Mg5TiZr4 [P4/mmm] by GGA-PBEsol → cell volume V 206.7 Å³, number of atoms in the cell 10, volume per atom 20.67 Å³
MoZrTi2N4 [P-6m2] by r²SCAN → unit cell volume 83.56 Å³, number of formula units Z 1
beta-SrBr2 by r²SCAN → unit-cell volume 406.9 Å³, number of formula units Z 4
InNi2Sb [Pmn21] by SevenNet-0 (machine-learned potential) → cell volume 132.5 Å³, number of atoms in the cell 8
B32 ZnLi by SevenNet-l3i5 (machine-learned potential) → unit-cell volume 234.9 Å³, number of formula units Z 8
CdSn2S2Se [P3m1] by PET-MAD-S 1.6 (machine-learned potential) → conventional cell volume (Z = 1) 144.5 Å³
MgSc3 [Immm] by r²SCAN → unit cell volume (8 atoms) 192.2 Å³
MgBe4SSe4 [I-4m2] by HSE → conventional cell volume (20 atoms) 361.3 Å³
Al2CaC2 [P-3m1] by HSE → volume of the unit cell 64.55 Å³, number of atoms in the cell 5, volume per atom 12.91 Å³
BiTeS4 [P1] by r²SCAN+rVV10 → unit cell volume 1322 Å³, number of atoms in the cell 48
FeB2 [P6/mmm] by MACE-MPA-0 (machine-learned potential) → conventional cell volume 21.23 Å³, number of formula units Z 1
AlGa2Zr [P4/mmm] by r²SCAN → volume of the conventional unit cell 68.08 Å³, number of formula units Z 1, volume per atom 17.02 Å³
TlV3O8 [P21/m] by r²SCAN → volume of the conventional unit cell 327.8 Å³, number of formula units Z 2
Al2LiAsSe2 [I-4m2] by r²SCAN+rVV10 → cell volume V 272.6 Å³, number of formula units Z 2
Ni3FeCa2As4 [P-4m2] by r²SCAN → unit cell volume (Z = 1) 164.8 Å³, volume per atom 16.48 Å³
orthorhombic RuB2 by GGA-PBEsol → conventional cell volume 53.05 Å³, number of formula units Z 2, volume per atom 8.842 Å³
ZrMoO5 [C2/c] by GGA-PBEsol → volume of the conventional unit cell 483.0 Å³, number of formula units Z 4
Pb3Te4 [R-3m] by rVV10 → cell volume (hexagonal axes, Z = 3) 752.0 Å³, volume per atom 35.81 Å³
Mg [Cmcm] by EAM (force field) → unit cell volume (4 atoms) 92.37 Å³
HfScMg [P3m1] by HSE → unit cell volume (3 atoms) 70.76 Å³
Mg2Rh2Ga3 [C2/m] by PET-OMat-S (machine-learned potential) → volume of the conventional unit cell (Z = 2) 239.7 Å³
Ca2CeZrAs4 [P2/m] by r²SCAN → unit cell volume 198.7 Å³, number of formula units Z 1
BeWH4CO4 [F-43m] by r²SCAN+rVV10 → unit cell volume (Z = 4) 481.8 Å³
MnCu3 [Pm-3m] by r²SCAN → unit cell volume 49.56 Å³, number of formula units Z 1, volume per atom 12.39 Å³
MoPd4Ag [Pmmm] by BEEF-vdW → conventional cell volume (6 atoms) 95.89 Å³
Ni7Ga [Fm-3m] by r²SCAN → unit-cell volume (Z = 4) 345.9 Å³
Cr7FeN8 [P2/m] by r²SCAN → volume of the conventional unit cell 143.0 Å³, number of formula units Z 1, volume per atom 8.940 Å³
ScHf4N4 [I4/m] by r²SCAN → unit cell volume (Z = 2) 232.2 Å³, volume per atom 12.90 Å³
CdAgPd2 [I4/mmm] by r²SCAN → volume of the conventional unit cell (8 atoms) 131.9 Å³
Pb3P2As4I4 [P3m1] by rev-vdW-DF2 → unit-cell volume 461.6 Å³, number of formula units Z 1
Pt3Li5B [P-62m] by r²SCAN → unit cell volume 112.8 Å³, number of atoms in the cell 9, volume per atom 12.53 Å³
W2Rh9Zn [P4/mmm] by r²SCAN → conventional cell volume (Z = 1) 167.8 Å³